First-principles data

Q: What does VASP (PBEsol with hybrid band edges) give for beryllium-doped GaAs containing 40 mol% AlAs, with a dopant concentration of 10^19.9 cm⁻³, grown at 900 °C and anion share 0.7 (remark: in holes, at the solubility limit)?
A: The log10 of the doping limit per cubic centimeter is 19.64.

Task: estimate the r2SCAN+rVV10 result for LiBiS2 (P4/nmm).
Answer: CBM effective mass 0.19 m_0